Y4N2S3 (#12) / r²SCAN+rVV10 / theoretical band-gap energy: 1.68 eV
beta-SrSi2 / DFT (r2SCAN) / density of states within about 0.2 eV of the Fermi energy: 0.258 states/eV per atom